Within r²SCAN, Ba3 Lu2 O9 Tc1 (P-3m1) is found to have a convex hull distance ΔE_hull of 0.0 meV per atom, an energy of cohesion of 6.12 eV/atom, a D(E_F) of 0.14 per eV per atom, a bare electronic specific heat coefficient γ of 4.8 mJ/(mol K²) and a density of 7.50 g cm⁻³.
Ni2PdSn (P4/mmm) was studied in r²SCAN, where its coefficient of linear expansion at 300 K averaged over the three principal axes equals 12.44 ×10⁻⁶ K⁻¹, its mode-averaged Grüneisen parameter at T = 300 K equals 2.306, its heat capacity at constant pressure (300 K) equals 98.68 J/(mol K) and its S at 298.15 K equals 137.48 J/(mol K).
Within r²SCAN, Ge1 Ho1 Rh1 (Pnma) is found to have a convex hull distance ΔE_hull of 0.0 meV per atom, a D(E_F) of 0.39 per eV per atom, a bare electronic specific heat coefficient γ of 2.73 mJ/(mol K²) and a density of 10.26 g cm⁻³.
Within r²SCAN, Al1 Ni1 Pd1 Zr1 (P-3m1) is found to have a convex hull distance ΔE_hull of 9 meV per atom, an energy of cohesion of 5.25 eV/atom, a D(E_F) of 0.63 per eV per atom, a bare electronic specific heat coefficient γ of 5.88 mJ/(mol K²) and a density of 7.44 g cm⁻³.
Ba4Ir6O19 (I23) was studied in r²SCAN, where its entropy of lattice vibrations at 50 K equals 58 J/(mol K), its entropy of lattice vibrations at 100 K equals 180 J/(mol K), its entropy of lattice vibrations at 200 K equals 418 J/(mol K), its entropy of lattice vibrations at 298 K equals 618 J/(mol K), its entropy of lattice vibrations at 600 K equals 1056 J/(mol K) and its entropy of lattice vibrations at 1000 K equals 1406 J/(mol K).
Within PBEsol+DMFT, Al1 B8 Mo2 Ta1 (P6/mmm) is found to have a Sommerfeld coefficient γ of 10.39 mJ/(mol K²).
Within r2SCAN, harmonic, La2NiP (Cmcm) is found to have an upper edge divided by lower edge of the lowest-frequency gap in the r2SCAN phonon spectrum (set to 1 without a gap) of 1.13, a ZPVE (r²SCAN) of 24.9 meV per atom and a r2SCAN vibrational entropy at 298 K of 160.8 J/(mol K).
Within PBEsol, Pb1 Se3 Sn2 (P-3m1) is found to have a S at 298.15 K of 290.10 J/(mol K).
Within r²SCAN, ScAu8Zn2 (C2/m) is found to have a convex hull distance ΔE_hull of 17 meV per atom, an energy of cohesion of 3.47 eV/atom, a D(E_F) of 0.23 per eV per atom, a bare electronic specific heat coefficient γ of 5.8 mJ/(mol K²), a density of 15.53 g cm⁻³ and a formation energy per atom including spin-orbit coupling of -0.356 eV/atom.
Within r2SCAN+rVV10, Sr3AlP3 (Pnma) is found to have an entropy of lattice vibrations at 50 K of 21.7 J/(mol K), an entropy of lattice vibrations at 100 K of 71.4 J/(mol K), an entropy of lattice vibrations at 200 K of 158.9 J/(mol K), an entropy of lattice vibrations at 298 K of 220.5 J/(mol K), an entropy of lattice vibrations at 600 K of 337.4 J/(mol K) and an entropy of lattice vibrations at 1000 K of 425.6 J/(mol K).
Al2 Ge1 Mn1 (Cmcm) (biaxial ε_∥ = -1.5%, (010) plane) was studied in PBEsol+DMFT, where its Sommerfeld coefficient γ equals 12.952 mJ/(mol K²).
Within PBEsol+DMFT, In6 Ti1 (Fm-3m) (same cell size and shape as ZrIn6) is found to have a Sommerfeld coefficient γ of 12.586 mJ/(mol K²).